r2SCAN predicts that tetragonal CoPt₄ intermetallic (I4/m) has a magnetic moment per atom of 0.7 Bohr magnetons per atom.

r2SCAN gives La2NbO5 (Pnma) a magnetic moment per atom of 0.1 Bohr magnetons per atom.

r2SCAN gives rhombohedral Sc₆TcO₁₂ (scandium technetium oxide) (R3̄) a magnetic moment per atom of 0.0 Bohr magnetons per atom.

r2SCAN predicts that orthorhombic Mn₃Co₂RuAs₃ (manganese cobalt ruthenium arsenide) (Amm2) has a magnetic moment per atom of 1.4 Bohr magnetons per atom.